Calculated properties

## tetragonal CsN$_3$ (I4/mcm)
r²SCANh results
calculated energy band gap: 5.4 eV

## Hg1 Ir1 La2 Rh2 (C2/m)
HSE06 hybrid DFT results
calculated energy band gap: 0.0 eV

## Ag1 Co1 Ge2 Sn1 (P2$_1$)
r2SCAN meta-GGA results
calculated energy band gap: 0.0 eV

## rock-salt BaTe (Fm-3m)
mTASK results
calculated energy band gap: 3.4 eV

## Cr3 Mn3 O16 Ti2 (P1)
r²SCAN+U results
calculated energy band gap: 0.7 eV

## Br4 Cl1 In1 Sn1 (C2/m)
r²SCAN+rVV10 results
calculated energy band gap: 2.7 eV

## Na2SrSeS (P-3m1), 2 + 2 superlattice
rSCAN results
calculated energy band gap: 3.0 eV

## Al1 Ca2 Mg1 (P4/mmm)
r2SCAN meta-GGA results
calculated energy band gap: 0.0 eV

## Se2 Te1 (C2)
TASK results
calculated energy band gap: 1.1 eV

## BaSb2(PO4)4 (R-3)
r²SCAN+rVV10 results
calculated energy band gap: 2.6 eV

## Co3 Ni2 Pt3 (Immm)
r2SCAN meta-GGA results
calculated energy band gap: 0.0 eV

## CsCl-type RhIn (Pm$\bar{3}$m)
HSEsol results
calculated energy band gap: 0.0 eV